Calculated properties

InGa₂AlN₂As₂ in Pm, no. 6 was studied in r²SCAN, where its cell volume V equals 138.5 Å³, its number of formula units Z equals 1 and its volume per atom equals 17.32 Å³. Within GGA-PBE, La2RuAl8 in P4/mmm is found to have a cell volume V (Z = 1) of 225.4 Å³. Within LDA, KLiTlAs in R3m, no. 160 is found to have a cell volume V (hexagonal axes) of 312.8 Å³, a number of formula units Z of 3 and a volume per atom of 26.07 Å³. BaCuNiGa in R3m, no. 160 was studied in GAM, where its cell volume V (hexagonal axes, Z = 3) equals 286.6 Å³ and its volume per atom equals 23.88 Å³. Hf₃ZrN₄ in P-6m2, no. 187 was studied in optB88-vdW, where its cell volume V equals 94.29 Å³ and its number of atoms in the cell equals 8. La2In2I in P63/mmc was studied in r2SCAN+rVV10, where its cell volume V (10 atoms) equals 320.6 Å³ and its volume per atom equals 32.06 Å³. Within LDA, ScAgTe₂ in P3m1, no. 156 is found to have a cell volume V (4 atoms) of 107.6 Å³. Cd₂Mg₃S₂Te₃ in R3m, no. 160 was studied in GGA-PBEsol, where its cell volume V (hexagonal axes) equals 882.7 Å³ and its number of atoms in the cell equals 30. Within r2SCAN+U, NiV2(NH3)2O6 in Pnma is found to have a cell volume V (Z = 4) of 744.6 Å³. Within GGA-PBEsol, MgZn₄O₅ in Imm2, no. 44 is found to have a cell volume V of 236.9 Å³, a number of atoms in the cell of 20 and a volume per atom of 11.84 Å³. CsIO₂ in Amm2, no. 38 was studied in r2SCAN+rVV10, where its cell volume V (8 atoms) equals 188.1 Å³ and its volume per atom equals 23.51 Å³. Within GGA-PBEsol, Ni₅CuAl₄ in P4/mmm, no. 123 is found to have a cell volume V (Z = 1) of 115.3 Å³. Within GGA-PBEsol, Ta₂V₂GeSi in P4mm, no. 99 is found to have a cell volume V (6 atoms) of 87.73 Å³. Co₃Cl₅Br in Cm, no. 8 was studied in rev-vdW-DF2, where its cell volume V (18 atoms) equals 372.2 Å³. Within MEAM (force field), CrFeNi₆ in P4/mmm, no. 123 is found to have a cell volume V (8 atoms) of 89.38 Å³. tetragonal BaFe₂As₂ in I4/mmm, no. 139 was studied in CHGNet 0.3.0 (machine-learned potential), where its cell volume V (Z = 2) equals 201.3 Å³.